DFT results

We ran DFT-r2SCAN on Ti4CBi2 [I4/mmm] and found that its net spin moment is 0.00 μB/atom. When BiZrHf [Pnma] is calculated with DFT-r2SCAN, the zz component of the Hf electric-field-gradient tensor in its principal axis system is 12.8 ×10²¹ V/m², the Hf quadrupolar asymmetry parameter η_Q is 0.22, the modulus of the hafnium nuclear quadrupole coupling e²Qq/h is 1046 MHz, the highest ν_NQR(Hf) is 223 MHz, the zz component of the Zr electric-field-gradient tensor in its principal axis system is 6.69 ×10²¹ V/m² and the Zr quadrupolar asymmetry parameter η_Q is 0.98. We ran DFT-HSE06 on vlasovite (ZrNa2Si4O11) [C2/c] and found that its theoretical band gap is 6.42 eV. We ran r²SCAN+rVV10 with HSE06 band edges on MgV2O6(001) [C2/m]/GaF3(01-12) [R-3c] and found that its VBO (MgV2O6 relative to GaF3) is 3.49 eV and its CBO (MgV2O6 relative to GaF3) is -0.295 eV. When ordered CaSe0.5S0.5 [P4/mmm] is calculated with DFT-r2SCAN, the c_v at 298 K is 0.490 kJ/(kg K). When Mg2Si2P3As [C2] is calculated with PBEsol+D3 (remark: doubtful: it includes the strain energy of another functional's geometry), the formation energy per atom is -0.41 eV/atom. We ran r²SCAN+rVV10 on the ZrRh3(111) [Pm-3m]/IrF3(01-12) [R-3c] interface and found that its shortest interatomic distance across the interface is 2.18 Å and its interface dipole potential step ΔV is -2.96 eV. We ran DFT-r2SCAN on Au3AgZr4 [P4mm] and found that its spectral reflectance R(λ) at 450 nm is 61 %, its spectral reflectance R(λ) at 550 nm is 56 %, its spectral reflectance R(λ) at 633 nm is 51 % and its spectral reflectance R(λ) at 650 nm is 50 %. When holes in SnMgAg2Te4 [I-42m] is calculated with HSE06 + SOC, the largest ratio of power factor to scattering time at 600 K with a thermopower of at least 100 μV/K in magnitude is 18 ×10¹⁰ W/(m K² s). When ZrSi2C3 [Imm2] (-1.5% strain applied along the [010] axis) is calculated with vdW-DF, the strain energy per atom is 1.870 meV per atom and the uniaxial normal stress (compression negative) is -3.151 GPa. We ran DFT-r2SCAN on Ag3VO4 [C2/c] and found that its theoretical band gap is 1.16 eV. When ordered Sr0.75Ca0.25Mg [P4/mmm] is calculated with DFT-r2SCAN, the plasma energy ħω_p is 4.49 eV, the √⟨v_F²⟩ is 5.67 ×10⁵ m/s, the bulk resistivity × electron mean free path is 15.1 ×10⁻¹⁶ Ω m², the lowest plasma frequency ω_p is 4.39 eV, the Drude plasma energy (maximum over directions) is 4.55 eV and the resistivity scaling figure of merit ρλ for the best axis is 14.9 ×10⁻¹⁶ Ω m².